| Formula | Space group | System | Theory | Result | experimental value |
|---|---|---|---|---|---|
| IrRh₃(111) surface | Pm3̄m, #221 | 4.4 Å film | PBEsol+DMFT | electronic specific heat coefficient 19.860 mJ/(mol K²) | - |
| SrLaY₂Ru | P4/mmm, #123 | - | r2SCAN meta-GGA | energy above the convex hull 88 meV atom⁻¹; E_coh 4.20 eV atom⁻¹; DOS(EF) 0.71 per eV per atom; bare Sommerfeld coefficient 8.35 mJ/(mol K²); mass per unit volume 4.84 g/cm3 | - |
| Zr₂B | C2/m, #12 | - | r2SCAN meta-GGA | energy above the convex hull 88 meV atom⁻¹; E_coh 6.30 eV atom⁻¹; DOS(EF) 0.40 per eV per atom; bare Sommerfeld coefficient 2.79 mJ/(mol K²); mass per unit volume 6.26 g/cm3 | - |
| La₂Zn₃Sn₆ | Cmcm, #63 | - | r2SCAN meta-GGA | energy above the convex hull 0.0 meV atom⁻¹; E_coh 3.34 eV atom⁻¹; DOS(EF) 0.24 per eV per atom; bare Sommerfeld coefficient 6.4 mJ/(mol K²); mass per unit volume 7.14 g/cm3; formation energy per atom including spin-orbit coupling -0.446 eV atom⁻¹ | - |
| LuCuO₂ | R3̄m, #166 | - | r2SCAN meta-GGA | vib. entropy (50 K) 13.2 J/(mol K); vib. entropy (100 K) 36.0 J/(mol K); vib. entropy (200 K) 74.4 J/(mol K); vib. entropy (298 K) 104.0 J/(mol K); vib. entropy (600 K) 166.0 J/(mol K); vib. entropy (1000 K) 215.2 J/(mol K) | - |
| AgInSnSe₄ | Imma, #74 | - | r²SCAN+rVV10 | constant-volume heat capacity (Cv, 50 K) 72.1 J/(mol K); constant-volume heat capacity (Cv, 100 K) 129.5 J/(mol K); constant-volume heat capacity (Cv, 200 K) 161.0 J/(mol K); constant-volume heat capacity (Cv, 298 K) 168.0 J/(mol K); constant-volume heat capacity (Cv, 600 K) 172.9 J/(mol K); constant-volume heat capacity (Cv, 1000 K) 174.3 J/(mol K) | - |
| DyCuSi | P6₃/mmc, #194 | - | r2SCAN meta-GGA | energy above the convex hull 0.0 meV atom⁻¹; DOS(EF) 0.37 per eV per atom; bare Sommerfeld coefficient 2.64 mJ/(mol K²); mass per unit volume 7.64 g/cm3 | - |
| magnesium hafnate (MgHfO3) | R3c, #161 | - | r2SCAN meta-GGA | constant-volume heat capacity (Cv, 50 K) 11.0 J/(mol K); constant-volume heat capacity (Cv, 100 K) 33.0 J/(mol K); constant-volume heat capacity (Cv, 200 K) 73.5 J/(mol K); constant-volume heat capacity (Cv, 298 K) 94.5 J/(mol K); constant-volume heat capacity (Cv, 600 K) 115.5 J/(mol K); constant-volume heat capacity (Cv, 1000 K) 121.5 J/(mol K) | - |
| LaMgRh₂Si₂ | P3̄m1, #164 | - | r2SCAN meta-GGA | energy above the convex hull 23 meV atom⁻¹; E_coh 5.23 eV atom⁻¹; DOS(EF) 0.45 per eV per atom; bare Sommerfeld coefficient 6.36 mJ/(mol K²); mass per unit volume 6.48 g/cm3 | - |
| La₂Mg₁₂In₇ | P3̄, #147 | - | r2SCAN meta-GGA | energy above the convex hull 31 meV atom⁻¹; E_coh 2.40 eV atom⁻¹; DOS(EF) 0.40 per eV per atom; bare Sommerfeld coefficient 19.7 mJ/(mol K²); mass per unit volume 4.31 g/cm3 | - |
| NiCrF₆ | R3̄, #148 | - | r²SCAN+U | constant-volume heat capacity (Cv, 50 K) 23.2 J/(mol K); constant-volume heat capacity (Cv, 100 K) 69.6 J/(mol K); constant-volume heat capacity (Cv, 200 K) 131.2 J/(mol K); constant-volume heat capacity (Cv, 298 K) 160.8 J/(mol K); constant-volume heat capacity (Cv, 600 K) 188.0 J/(mol K); constant-volume heat capacity (Cv, 1000 K) 195.2 J/(mol K) | - |
| AuV₂S₄ | Imm2, #44 | - | r2SCAN meta-GGA | vib. entropy (50 K) 18.9 J/(mol K); vib. entropy (100 K) 51.8 J/(mol K); vib. entropy (200 K) 121.1 J/(mol K); vib. entropy (298 K) 176.4 J/(mol K); vib. entropy (600 K) 288.4 J/(mol K); vib. entropy (1000 K) 375.9 J/(mol K) | - |
| η-Ti₄Cu₂O | - | - | r²SCAN, harmonic, at constant volume | lattice specific heat at 298 K in the harmonic approximation (r2SCAN) 153.3 J/(mol K) | - |
| Y₃Cu₂Ga₃ | Cmcm, #63 | - | r2SCAN meta-GGA | energy above the convex hull 17 meV atom⁻¹; E_coh 4.19 eV atom⁻¹; DOS(EF) 0.52 per eV per atom; bare Sommerfeld coefficient 9.84 mJ/(mol K²); mass per unit volume 6.24 g/cm3 | - |
| MnCo₃H₄ | Pm3̄m, #221 | - | r2SCAN meta-GGA | energy above the convex hull 50 meV atom⁻¹; E_coh 3.35 eV atom⁻¹; DOS(EF) 0.24 per eV per atom; bare Sommerfeld coefficient 4.56 mJ/(mol K²); mass per unit volume 7.54 g/cm3 | - |
| Pt7CuGe2 | I4/mmm | - | r2SCAN meta-GGA | energy above the convex hull 27 meV atom⁻¹; E_coh 5.43 eV atom⁻¹; DOS(EF) 0.54 per eV per atom; bare Sommerfeld coefficient 12.8 mJ/(mol K²); mass per unit volume 16.57 g/cm3; formation energy per atom including spin-orbit coupling -0.254 eV atom⁻¹ | - |
| lanthanum chromate(V) (LaCrO4) | P2₁/c, #14 | - | r²SCAN+U | constant-volume heat capacity (Cv, 50 K) 23.4 J/(mol K); constant-volume heat capacity (Cv, 100 K) 57.0 J/(mol K); constant-volume heat capacity (Cv, 200 K) 94.2 J/(mol K); constant-volume heat capacity (Cv, 298 K) 114.0 J/(mol K); constant-volume heat capacity (Cv, 600 K) 137.4 J/(mol K); constant-volume heat capacity (Cv, 1000 K) 144.6 J/(mol K) | - |
| Pd₅PtCu₂ | Pbam, #55 | - | r2SCAN meta-GGA | energy above the convex hull 2 meV atom⁻¹; E_coh 4.33 eV atom⁻¹; DOS(EF) 1.01 per eV per atom; bare Sommerfeld coefficient 19.12 mJ/(mol K²); mass per unit volume 12.52 g/cm3; formation energy per atom including spin-orbit coupling -0.078 eV atom⁻¹ | - |
| zincblende cadmium selenide (CdSe) | - | - | PET-OMAD-S (machine-learned potential) | coefficient of linear expansion at 300 K averaged over the three principal axes 3.129 ppm/°C; thermodynamic Grüneisen parameter γth at 300 K 0.339; isobaric heat capacity at 300 K 48.20 J/(mol K); standard entropy at 298.15 K 86.56 J/(mol K) | CdSe (P63mc): linear thermal expansion coefficient 3.8 10⁻⁶/K (300 K), heat capacity 49.58 J/(mol K) (single crystal, 300 K); CdSe (hexagonal, P63mc): standard entropy 83.3 J/(mol K) (298 K) |
| Ba₂Eu₃Cu₂Mn₂O₁₂ | I4/mmm, #139 | - | r²SCAN+U | energy above the convex hull 3 meV atom⁻¹; DOS(EF) 0.49 per eV per atom; bare Sommerfeld coefficient 24.1 mJ/(mol K²); mass per unit volume 7.27 g/cm3 | - |
| Y₂CuIn₈ | P4/mmm, #123 | - | r2SCAN meta-GGA | energy above the convex hull 19 meV atom⁻¹; E_coh 3.23 eV atom⁻¹; DOS(EF) 0.34 per eV per atom; bare Sommerfeld coefficient 8.9 mJ/(mol K²); mass per unit volume 7.40 g/cm3 | - |
| Mg₃Ag₄Ga₂ | C2/m, #12 | - | r2SCAN meta-GGA | energy above the convex hull 30 meV atom⁻¹; E_coh 2.60 eV atom⁻¹; DOS(EF) 0.27 per eV per atom; bare Sommerfeld coefficient 5.67 mJ/(mol K²); mass per unit volume 6.59 g/cm3 | - |
| ZrTiSn | I4/mmm, #139 | - | PBEsol+DMFT | electronic specific heat coefficient 10.410 mJ/(mol K²) | - |
| Cu2Sb2S5 | C2/m | sheet, 1 layer | PBEsol+DMFT | electronic specific heat coefficient 13.446 mJ/(mol K²) | - |